Crystal, Symmetry, Method, Electron effective mass m* [m0]
Ca2CrNb2O8, "P-1, No. 2", r²SCAN+U, 7.00
CsInSe, "P4/nmm, No. 129", DFT-HSE06, 0.45
Lu4S4TeSe, "C2/m, No. 12", MGGAC, 0.42
YIn3Se4, R-3m, r²SCAN+rVV10, 0.88
Mn(OH)Br, P63mc, r²SCAN+U+rVV10, 0.36
Ba2Sb3, "P21/c, No. 14", r²SCAN+rVV10, 0.57
Al7As4Sb3, "R3, No. 146", DFT (LDA), 0.35
BeZn3S4, "I-42m, No. 121", r²SCAN+D3(BJ), 0.24